Formula, Symmetry, Method, Result
Hf2Ti2Se3S5, P1, r2SCAN+rVV10, conventional cell volume 263.8 Å³; number of atoms in the cell 12
Rh4InSn6, I-42m, PET-MAD-S 1.6 (machine-learned potential), unit cell volume 463.7 Å³; number of atoms in the cell 22
LiMnPO4, I-4, PBEsol, unit cell volume (Z = 2) 174.2 Å³
LaNiMn2N3, Cmcm, r2SCAN, conventional cell volume 336.8 Å³; number of atoms in the cell 28
NaBaAgGeS4, I-4, HSE06, cell volume 392.4 Å³; number of formula units Z 2
epsilon1-Cu3Ge, -, r2SCAN+rVV10, unit cell volume (Z = 2) 97.68 Å³
La2Zn2PSbO2, P4mm, PET-OMAD-S (machine-learned potential), unit cell volume 152.0 Å³; number of atoms in the cell 8
SrAl3Ga, Cmme, PBE+D3, cell volume 439.6 Å³; number of atoms in the cell 20; volume per atom 21.98 Å³
MgS, P6_3mc, PET-OMAD-S+D3(BJ) (machine-learned potential), conventional cell volume 175.0 Å³; number of atoms in the cell 8; volume per atom 21.88 Å³
InAl3PSb3, R3m, PBEsol, "conventional cell volume (hexagonal axes, 24 atoms) 670.6 Å³"
NaBaMgGeN3, C2/m, r2SCAN, volume of the conventional unit cell (28 atoms) 412.4 Å³
Ca6Bi3O2, I4/mmm, r2SCAN+rVV10, unit cell volume 566.3 Å³; number of atoms in the cell 22; volume per atom 25.74 Å³
Ba2Au3Al4Si, P-4m2, r2SCAN, unit cell volume (10 atoms) 223.8 Å³
Au3CdPb, P3m1, PBEsol, cell volume (Z = 1) 107.5 Å³; volume per atom 21.50 Å³
ordered AlAs0.5Sb0.5, R3m, PBE, "unit cell volume (hexagonal axes, 12 atoms) 321.0 Å³"
NiCuSn2, P-3m1, SevenNet-0 (machine-learned potential), cell volume V 220.3 Å³; number of atoms in the cell 12; volume per atom 18.35 Å³
HoGa6, P4/nbm, r2SCAN, volume of the conventional unit cell 264.2 Å³; number of formula units Z 2
Cd2Zn4S5Se, R3m, vdW-DF-cx, "unit cell volume (hexagonal axes, 36 atoms) 799.1 Å³"
Rb3TcO4, I-42m, r2SCAN, conventional cell volume (Z = 2) 336.0 Å³; volume per atom 21.00 Å³
ordered Si0.125Ge0.875, I-42m, PBEsol, volume of the unit cell 358.8 Å³; number of atoms in the cell 16
La3Ni2Ge2, Immm, r2SCAN, conventional cell volume 331.9 Å³; number of formula units Z 2
RuNiAl4, R-3m, PBEsol, "volume of the unit cell (hexagonal axes, Z = 3) 283.8 Å³"
Sr3NAt3, C2/m, r2SCAN+rVV10, cell volume V 1051 Å³; number of atoms in the cell 28
Ni3P, I-4, r2SCAN+D3, unit cell volume (Z = 8) 334.7 Å³; volume per atom 10.46 Å³